NaCaSiO4H [P2_1] was studied in r2SCAN, where its root-mean-square displacement of Na along one axis at 0 K equals 0.072 Å, its root-mean-square displacement of Ca along one axis at 0 K equals 0.047 Å, its root-mean-square displacement of H along one axis at 0 K equals 0.118 Å, its root-mean-square displacement of Si along one axis at 0 K equals 0.043 Å and its root-mean-square displacement of O along one axis at 0 K equals 0.060 Å. Within r2SCAN, Tb(SO4)F·H2O [P21/c] is found to have a root-mean-square displacement of Tb along one axis at 0 K of 0.033 Å, a root-mean-square displacement of H along one axis at 0 K of 0.154 Å, a root-mean-square displacement of S along one axis at 0 K of 0.040 Å, a root-mean-square displacement of O along one axis at 0 K of 0.063 Å and a root-mean-square displacement of F along one axis at 0 K of 0.060 Å. Within r2SCAN+U, Ba3Fe2WO9 [P63mc] is found to have a root-mean-square displacement of Ba along one axis at 0 K of 0.036 Å, a root-mean-square displacement of Fe along one axis at 0 K of 0.039 Å, a root-mean-square displacement of W along one axis at 0 K of 0.027 Å and a root-mean-square displacement of O along one axis at 0 K of 0.059 Å. Within r2SCAN, Zn3BeS4 [I-42m] is found to have a root-mean-square displacement of Zn along one axis at 0 K of 0.046 Å, a root-mean-square displacement of Be along one axis at 0 K of 0.068 Å and a root-mean-square displacement of S along one axis at 0 K of 0.048 Å.